DFT results

* CrMnO<sub>4</sub> [Cmmm, orthorhombic]: DFT (PBE) bulk modulus 223 GPa
* cubic BN, at a pressure of 10 GPa: DFT (PBEsol) bulk modulus 423 GPa [experimental value: BN (zinc blende, F-43m) at ambient pressure: bulk modulus = 400 GPa (300 K)]
* breithauptite (NiSb): MACE-MPA-0 (machine-learned potential) bulk modulus 109 GPa
* CoReTaGe [F-43m, cubic]: DFT (r2SCAN) bulk modulus 238 GPa
* MoSeTe [R3m, rhombohedral]: PET-OMat-S+D3(BJ) (machine-learned potential) bulk modulus 55 GPa
* C15 Ir<sub>2</sub>Tm: DFT (PBE) bulk modulus 206 GPa
* SnAu<sub>2</sub>HgTe<sub>4</sub> [Pc, monoclinic]: r2SCAN+rVV10 bulk modulus 21 GPa
* AuRbF<sub>3</sub> [Pm-3m, cubic]: DFT (r2SCAN) bulk modulus 70 GPa
* MgGeN<sub>2</sub> [R-3m, rhombohedral]: PET-MAD-S 1.6+D3(BJ) (machine-learned potential) bulk modulus 216 GPa
* perovskite ZnKF<sub>3</sub> [Pm-3m, cubic]: DFT (PBEsol) bulk modulus 80 GPa [experimental value: bulk modulus = 79.97 GPa (cubic perovskite, 295 K, adiabatic, from single-crystal elastic constants, ultrasonic pulse)]
* NaSbO<sub>4</sub>H<sub>2</sub> [Fdd2, orthorhombic]: r2SCAN+rVV10 bulk modulus 110 GPa
* SnAg<sub>3</sub> [Pm-3m, cubic]: PET-OMAD-S (machine-learned potential) bulk modulus 109 GPa
* A15 PtNb<sub>3</sub>: DFT (PBE) bulk modulus 205 GPa
* TaWC [R3m, rhombohedral]: DFT (PBEsol) bulk modulus 293 GPa
* ZrLi<sub>2</sub>SiO<sub>5</sub> [P4/nmm, tetragonal]: DFT (r2SCAN) bulk modulus 127 GPa
* ZnCuSc [Amm2, orthorhombic]: DFT (r2SCAN) bulk modulus 104 GPa